Calculated properties

r²SCAN predicts that Ag1 Ga1 Sc1 Zn1 (F4̄3m) has a permittivity at 633 nm (ε1) of -2.8 and a permittivity at 633 nm (ε2) of 19.
r²SCAN gives Na2La4Ta2S11O (P1) a lowest optical phonon at the zone centre (negative if imaginary) of 42.13 cm⁻¹, a mean electronic relative permittivity of 6.881 and a long-wavelength refractive index (mean over directions) of 2.623.
r²SCAN predicts that the Hf4 Ta3 (0001) surface (P6/mmm) has a surface energy of 1.97 J/m2.
HSE gives As1 Cl6 Mg1 Rb1 (P312) a theoretical band gap of 4.52 eV.
r²SCAN gives Ni2 Pt1 S4 (Imma) a spin polarisation at Fermi level of 98 %.
r²SCAN gives the (100) surface of PbZrO4 (P2/c) a surface energy of 1.37 J/m2.
HSE06+SOC predicts that hole transport in half-Heusler TiPdSn (F4̄3m) has a highest power factor over relaxation time (300 K) of 17 ×10¹⁰ W/(m K² s), a highest power factor over relaxation time (600 K) of 49 ×10¹⁰ W/(m K² s) and a highest power factor over relaxation time (900 K) of 82 ×10¹⁰ W/(m K² s).
GGA-PBEsol predicts that Te4 V2 Zr1 (C2/m) has a volume of 23.8 Å³/atom.